First-principles data

Calculations on olivine-type cobalt(III) phosphate with r2SCAN+U yield a mean net atomic charge of Co from Bader analysis of 1.85 e, a mean net atomic charge of P from Bader analysis of 3.88 e and a mean net atomic charge of O from Bader analysis of -1.43 e.
With r2SCAN, we obtain for CaLaNi (space group No. 63) a mean net atomic charge of Ca from Bader analysis of 0.86 e, a mean net atomic charge of La from Bader analysis of 0.40 e and a mean net atomic charge of Ni from Bader analysis of -1.26 e.
With r2SCAN, we obtain for Au3In2Ga2 (space group No. 12) a mean net atomic charge of Au from Bader analysis of -0.84 e, a mean net atomic charge of In from Bader analysis of 0.71 e and a mean net atomic charge of Ga from Bader analysis of 0.54 e.
With r2SCAN+rVV10, we obtain for Cs2Mg3S4 (space group No. 72) a mean net atomic charge of Cs from Bader analysis of 0.81 e, a mean net atomic charge of Mg from Bader analysis of 1.66 e and a mean net atomic charge of S from Bader analysis of -1.65 e.
With r2SCAN, we obtain for Ti2NiOsSb2 (space group No. 122) a mean net atomic charge of Ti from Bader analysis of 1.42 e, a mean net atomic charge of Ni from Bader analysis of -0.89 e, a mean net atomic charge of Os from Bader analysis of -1.53 e and a mean net atomic charge of Sb from Bader analysis of -0.21 e.
With r2SCAN+rVV10, we obtain for β-ammonium carbamate (NH4CH2O2N) a mean net atomic charge of C from Bader analysis of 2.20 e, a mean net atomic charge of H from Bader analysis of 0.50 e, a mean net atomic charge of O from Bader analysis of -1.31 e and a mean net atomic charge of N from Bader analysis of -1.28 e.
With r2SCAN, we obtain for La2Ni16Al (space group No. 160) a mean net atomic charge of La from Bader analysis of 1.47 e, a mean net atomic charge of Ni from Bader analysis of -0.30 e and a mean net atomic charge of Al from Bader analysis of 1.88 e.
Calculations on Sr2TaIr4Ge3 (space group No. 115) with r2SCAN yield a mean net atomic charge of Sr from Bader analysis of 1.39 e, a mean net atomic charge of Ta from Bader analysis of 1.36 e, a mean net atomic charge of Ir from Bader analysis of -1.18 e and a mean net atomic charge of Ge from Bader analysis of 0.19 e.
With r2SCAN, we obtain for Gd3Ni7B2 (space group No. 194) a mean net atomic charge of Gd from Bader analysis of 1.34 e, a mean net atomic charge of Ni from Bader analysis of -0.47 e and a mean net atomic charge of B from Bader analysis of -0.35 e.
With r2SCAN+rVV10, we obtain for Ba2ErNpS6 (space group No. 14) a mean net atomic charge of Ba from Bader analysis of 1.53 e, a mean net atomic charge of Er from Bader analysis of 1.95 e, a mean net atomic charge of Np from Bader analysis of 2.06 e and a mean net atomic charge of S from Bader analysis of -1.18 e.
Calculations on CrCoIr3 (space group No. 2) with r2SCAN yield a mean net atomic charge of Cr from Bader analysis of 1.02 e, a mean net atomic charge of Co from Bader analysis of 0.40 e and a mean net atomic charge of Ir from Bader analysis of -0.47 e.
With r2SCAN, we obtain for MgMn3Pt12 (space group No. 123) a mean net atomic charge of Mg from Bader analysis of 1.66 e, a mean net atomic charge of Mn from Bader analysis of 1.13 e and a mean net atomic charge of Pt from Bader analysis of -0.42 e.
With r2SCAN, we obtain for Ca2AgSi3 (space group No. 70) a mean net atomic charge of Ca from Bader analysis of 1.42 e, a mean net atomic charge of Ag from Bader analysis of -0.81 e and a mean net atomic charge of Si from Bader analysis of -0.68 e.
With r2SCAN, we obtain for Y3Cu3Zn8 (space group Immm) a mean net atomic charge of Y from Bader analysis of 1.64 e, a mean net atomic charge of Cu from Bader analysis of -0.38 e and a mean net atomic charge of Zn from Bader analysis of -0.47 e.
Calculations on Ba3V2N4 (space group No. 74) with r2SCAN yield a mean net atomic charge of Ba from Bader analysis of 0.95 e, a mean net atomic charge of V from Bader analysis of 1.72 e and a mean net atomic charge of N from Bader analysis of -1.57 e.
With r2SCAN, we obtain for Hf4Mn3Cu (space group No. 47) a mean net atomic charge of Hf from Bader analysis of 1.02 e, a mean net atomic charge of Mn from Bader analysis of -0.95 e and a mean net atomic charge of Cu from Bader analysis of -1.25 e.
Calculations on LaPtAg (space group No. 51) with r2SCAN yield a mean net atomic charge of La from Bader analysis of 1.62 e, a mean net atomic charge of Pt from Bader analysis of -1.16 e and a mean net atomic charge of Ag from Bader analysis of -0.46 e.
Calculations on Cs2GeI2Br4 (space group I4/mmm) with r2SCAN+rVV10 yield a mean net atomic charge of Cs from Bader analysis of 0.84 e, a mean net atomic charge of Ge from Bader analysis of 1.30 e, a mean net atomic charge of I from Bader analysis of -0.40 e and a mean net atomic charge of Br from Bader analysis of -0.55 e.
With r2SCAN+rVV10, we obtain for Cs2GeO2 (space group No. 2) a mean net atomic charge of Cs from Bader analysis of 0.80 e, a mean net atomic charge of Ge from Bader analysis of 1.13 e and a mean net atomic charge of O from Bader analysis of -1.37 e.
Calculations on PtTeSe (space group P3m1) with r2SCAN+rVV10 yield a mean net atomic charge of Pt from Bader analysis of -0.19 e, a mean net atomic charge of Te from Bader analysis of 0.42 e and a mean net atomic charge of Se from Bader analysis of -0.23 e.
Calculations on calcium magnesium metasilicate (space group No. 15) with r2SCAN yield a mean net atomic charge of Ca from Bader analysis of 1.61 e, a mean net atomic charge of Mg from Bader analysis of 1.77 e, a mean net atomic charge of Si from Bader analysis of 3.33 e and a mean net atomic charge of O from Bader analysis of -1.67 e.
Calculations on ScGa4 (space group Imma) with r2SCAN yield a mean net atomic charge of Sc from Bader analysis of 1.45 e and a mean net atomic charge of Ga from Bader analysis of -0.36 e.
Calculations on Ti6CrGa2 (space group No. 189) with r2SCAN yield a mean net atomic charge of Ti from Bader analysis of 0.90 e, a mean net atomic charge of Cr from Bader analysis of -1.98 e and a mean net atomic charge of Ga from Bader analysis of -1.69 e.
Calculations on Pb4(CO3)Cl6·H2O (space group No. 11) with r2SCAN+rVV10 yield a mean net atomic charge of Pb from Bader analysis of 1.42 e, a mean net atomic charge of H from Bader analysis of 0.63 e, a mean net atomic charge of C from Bader analysis of 2.33 e, a mean net atomic charge of O from Bader analysis of -1.27 e and a mean net atomic charge of Cl from Bader analysis of -0.70 e.
With r2SCAN, we obtain for Ni8SiB2 (space group C2/m) a mean net atomic charge of Ni from Bader analysis of 0.00 e, a mean net atomic charge of Si from Bader analysis of 0.49 e and a mean net atomic charge of B from Bader analysis of -0.24 e.
Calculations on HfNiZn2 (space group No. 63) with r2SCAN yield a mean net atomic charge of Hf from Bader analysis of 1.54 e, a mean net atomic charge of Ni from Bader analysis of -0.94 e and a mean net atomic charge of Zn from Bader analysis of -0.30 e.
Calculations on RbHgPdBr5 (space group No. 15) with r2SCAN+rVV10 yield a mean net atomic charge of Rb from Bader analysis of 0.86 e, a mean net atomic charge of Hg from Bader analysis of 0.66 e, a mean net atomic charge of Pd from Bader analysis of 0.52 e and a mean net atomic charge of Br from Bader analysis of -0.41 e.
Calculations on Sr3PtZn (space group P21/m) with r2SCAN yield a mean net atomic charge of Sr from Bader analysis of 1.14 e, a mean net atomic charge of Pt from Bader analysis of -2.19 e and a mean net atomic charge of Zn from Bader analysis of -1.24 e.
With r2SCAN+rVV10, we obtain for RbSrCl3 (space group No. 62) a mean net atomic charge of Rb from Bader analysis of 0.87 e, a mean net atomic charge of Sr from Bader analysis of 1.62 e and a mean net atomic charge of Cl from Bader analysis of -0.83 e.
With r2SCAN, we obtain for YScO2S (space group No. 11) a mean net atomic charge of Y from Bader analysis of 2.17 e, a mean net atomic charge of Sc from Bader analysis of 2.04 e, a mean net atomic charge of O from Bader analysis of -1.39 e and a mean net atomic charge of S from Bader analysis of -1.44 e.
Calculations on LaY2Pd2Al7 (space group No. 166) with r2SCAN yield a mean net atomic charge of La from Bader analysis of 1.47 e, a mean net atomic charge of Y from Bader analysis of 1.43 e, a mean net atomic charge of Pd from Bader analysis of -2.12 e and a mean net atomic charge of Al from Bader analysis of -0.01 e.
With r2SCAN, we obtain for Rh2Sn3 (space group No. 194) a mean net atomic charge of Rh from Bader analysis of -0.83 e and a mean net atomic charge of Sn from Bader analysis of 0.56 e.